{"compound": "NaLi5O3", "space_group": "P4/nmm", "method": "r2SCAN", "net moment [μB per formula unit]": 0.00}